According to N12, Ba2TiSnO6 in Fm-3m (remark: doubtful: the cell and its end members may not have kept one structure) has an excess enthalpy over a mechanical mixture of Pm-3m BaSnO3 and Pm-3m BaTiO3 of -7.760 meV per atom.